Computed values

* Ba<sub>3</sub>Sr<sub>2</sub>Ca<sub>2</sub>In<sub>4</sub> in P-3m1, #164: DFT (r2SCAN) energy above hull 97 meV/atom, cohesive energy 2.51 eV/atom, states at Fermi level 0.39 per eV per atom, unenhanced Sommerfeld coefficient 10.1 mJ/(mol K²), density 4.22 g/cm³
* Ca3YPu2N6 in C2/m: DFT (r2SCAN) energy above hull 0.0 meV/atom, cohesive energy 5.27 eV/atom, states at Fermi level 0.32 per eV per atom, unenhanced Sommerfeld coefficient 8.9 mJ/(mol K²), density 7.28 g/cm³, formation energy with spin-orbit coupling -1.518 eV/atom
* TaNi<sub>2</sub>Se<sub>3</sub> in P2<sub>1</sub>/m, #11: r2SCAN+rVV10 energy above hull 14 meV/atom, cohesive energy 4.98 eV/atom, states at Fermi level 0.47 per eV per atom, unenhanced Sommerfeld coefficient 6.66 mJ/(mol K²), density 7.72 g/cm³, formation energy with spin-orbit coupling -0.601 eV/atom
* ordered Mg<sub>0.75</sub>Zn<sub>0.25</sub>O in Cm, #8: DFT (r2SCAN) isochoric heat capacity (50 K) 3.6 J/(mol K), isochoric heat capacity (100 K) 12.0 J/(mol K), isochoric heat capacity (200 K) 27.8 J/(mol K), isochoric heat capacity (298 K) 37.0 J/(mol K), isochoric heat capacity (600 K) 46.0 J/(mol K), isochoric heat capacity (1000 K) 48.4 J/(mol K)
* HfTi<sub>2</sub>Ni<sub>2</sub>Pd<sub>2</sub>As<sub>4</sub> in Pm, #6: DFT (r2SCAN) energy above hull 13 meV/atom, cohesive energy 4.84 eV/atom, states at Fermi level 0.14 per eV per atom, unenhanced Sommerfeld coefficient 3.7 mJ/(mol K²), density 8.49 g/cm³, formation energy with spin-orbit coupling -0.778 eV/atom
* NaTbSe<sub>2</sub> in R-3m, #166: r2SCAN+rVV10 vibrational entropy (50 K) 18.4 J/(mol K), vibrational entropy (100 K) 57.2 J/(mol K), vibrational entropy (200 K) 116.0 J/(mol K), vibrational entropy (298 K) 153.6 J/(mol K), vibrational entropy (600 K) 222.0 J/(mol K), vibrational entropy (1000 K) 272.4 J/(mol K)
* Hf2MnCoIr2Al2 in P-4m2: DFT (r2SCAN) energy above hull 34 meV/atom, cohesive energy 6.06 eV/atom, states at Fermi level 0.29 per eV per atom, unenhanced Sommerfeld coefficient 5.36 mJ/(mol K²), density 12.32 g/cm³, formation energy with spin-orbit coupling -0.798 eV/atom
* Ta4WMo in P4/mmm: PBEsol+DMFT electronic heat capacity coefficient γ 14.010 mJ/(mol K²)